DFT results

trigonal KFeIO6 (P312) was studied in r²SCAN (remark: the magnetic order is undecided), where its magnetic moment equals 0.22 μB per atom.